Sr2Cu3O5 in Cmmm was studied in PBEsol+DMFT, where its electronic heat capacity coefficient γ equals 10.32 mJ/(mol K²). Ni2InAs in Pbcm was studied in r²SCAN, where its energy above hull equals 18 meV/atom, its cohesive energy equals 3.90 eV/atom, its states at Fermi level equals 0.55 per eV per atom, its unenhanced Sommerfeld coefficient equals 5.24 mJ/(mol K²) and its density equals 8.29 g/cm³. Tl2SiS3 in P-1 was studied in r²SCAN+rVV10, where its isochoric heat capacity (50 K) equals 64.8 J/(mol K), its isochoric heat capacity (100 K) equals 94.2 J/(mol K), its isochoric heat capacity (200 K) equals 122.4 J/(mol K), its isochoric heat capacity (298 K) equals 134.4 J/(mol K), its isochoric heat capacity (600 K) equals 145.2 J/(mol K) and its isochoric heat capacity (1000 K) equals 148.2 J/(mol K). Within r²SCAN, Sr5Ge2Si in I4/mcm is found to have an energy above hull of 35 meV/atom, a cohesive energy of 3.26 eV/atom, a states at Fermi level of 0.27 per eV per atom, an unenhanced Sommerfeld coefficient of 5.04 mJ/(mol K²) and a density of 3.88 g/cm³. MgAg2SiS4 in I-4 was studied in PBEsol, where its lowest optical phonon at the zone centre (negative if imaginary) equals 31.00 cm⁻¹, its mean linear thermal expansion coefficient at 300 K equals 4.165 10⁻⁶/K, its mean Grüneisen parameter at 300 K equals 0.485, its heat capacity at constant pressure at 300 K equals 176.32 J/(mol K) and its entropy at 298.15 K equals 254.40 J/(mol K). Within r²SCAN, Be4TeO7 in F-43m is found to have an isochoric heat capacity (50 K) of 8 J/(mol K), an isochoric heat capacity (100 K) of 36 J/(mol K), an isochoric heat capacity (200 K) of 109 J/(mol K), an isochoric heat capacity (298 K) of 169 J/(mol K), an isochoric heat capacity (600 K) of 253 J/(mol K) and an isochoric heat capacity (1000 K) of 281 J/(mol K). La7PS5 in Cmcm was studied in r²SCAN+rVV10, where its energy above hull equals 64 meV/atom, its cohesive energy equals 5.87 eV/atom, its states at Fermi level equals 0.48 per eV per atom, its unenhanced Sommerfeld coefficient equals 14.7 mJ/(mol K²) and its density equals 5.68 g/cm³. BaAg4Ge in Cmcm was studied in r²SCAN, where its energy above hull equals 116 meV/atom, its cohesive energy equals 3.05 eV/atom, its states at Fermi level equals 0.28 per eV per atom, its unenhanced Sommerfeld coefficient equals 3.90 mJ/(mol K²) and its density equals 7.44 g/cm³. Within r²SCAN, KP4N7 in Pnma is found to have a vibrational entropy (50 K) of 7 J/(mol K), a vibrational entropy (100 K) of 32 J/(mol K), a vibrational entropy (200 K) of 92 J/(mol K), a vibrational entropy (298 K) of 151 J/(mol K), a vibrational entropy (600 K) of 298 J/(mol K) and a vibrational entropy (1000 K) of 432 J/(mol K). BaCa2Zr2O7 in Imm2 was studied in r²SCAN, where its isochoric heat capacity (50 K) equals 47 J/(mol K), its isochoric heat capacity (100 K) equals 112 J/(mol K), its isochoric heat capacity (200 K) equals 202 J/(mol K), its isochoric heat capacity (298 K) equals 244 J/(mol K), its isochoric heat capacity (600 K) equals 283 J/(mol K) and its isochoric heat capacity (1000 K) equals 293 J/(mol K). Within PBEsol+DMFT, Ni3InSn2 in P6/mmm is found to have an electronic heat capacity coefficient γ of 5.100 mJ/(mol K²). NbSnS3Se in Ima2 was studied in PBEsol+DMFT, where its electronic heat capacity coefficient γ equals 8.298 mJ/(mol K²). Within r²SCAN, Ti2V3Fe in R-3m is found to have an energy above hull of 10 meV/atom, a cohesive energy of 4.75 eV/atom, a states at Fermi level of 0.68 per eV per atom, an unenhanced Sommerfeld coefficient of 9.66 mJ/(mol K²) and a density of 6.00 g/cm³. Ti2Se3 in C2/c was studied in r²SCAN, where its energy above hull equals 85 meV/atom, its cohesive energy equals 4.66 eV/atom, its states at Fermi level equals 0.37 per eV per atom, its unenhanced Sommerfeld coefficient equals 4.40 mJ/(mol K²) and its density equals 5.38 g/cm³. TiNbO4 in I-4m2 was studied in PBEsol+DMFT, where its electronic heat capacity coefficient γ equals 71.28 mJ/(mol K²). LiMn3Cl8 in C2/m was studied in r²SCAN+U+rVV10, where its energy above hull equals 11 meV/atom, its states at Fermi level equals 0.41 per eV per atom, its unenhanced Sommerfeld coefficient equals 11.6 mJ/(mol K²) and its density equals 2.87 g/cm³.